Simulation summary

VSn2Se6 (space group R-3, No. 148), ultrathin sheet, layer count 2 by PBEsol+DMFT (remark: not the ground state) => linear specific heat coefficient γ 8.496 mJ/(mol K²)
VCoAs (space group Pnma), (001) surface, 13.7 Å film by PBEsol+DMFT => linear specific heat coefficient γ 13.056 mJ/(mol K²)
Co4Al3Ge (space group P4/mmm) by PBEsol+DMFT => linear specific heat coefficient γ 23.472 mJ/(mol K²)
V3Mn4Si (space group Pmmm, No. 47) by PBEsol+DMFT => linear specific heat coefficient γ 32.656 mJ/(mol K²)
CoNiInBi (space group Pmn21) by PBEsol+DMFT => linear specific heat coefficient γ 8.660 mJ/(mol K²)
ferrous selenide (FeSe) (space group P6_3/mmc, No. 194) by PBEsol+DMFT => linear specific heat coefficient γ 41.10 mJ/(mol K²) [lab value: FeSe (P4/nmm): Sommerfeld coefficient = 6.84 mJ/(mol K²) (single crystal, normal state, fit to 9 T data below 10 K, relaxation calorimetry)]
Rh6CoPt (space group Cmmm, No. 65) by PBEsol+DMFT => linear specific heat coefficient γ 50.200 mJ/(mol K²)
NiAl4 (space group I4/m), -1.2% biaxial strain in the (001) plane by PBEsol+DMFT => linear specific heat coefficient γ 5.190 mJ/(mol K²)